Computed values

DFT (r2SCAN) predicts that hexagonal YPdAl has a volume of the unit cell (Z = 3) of 179.1 Å³ and a volume per atom of 19.90 Å³.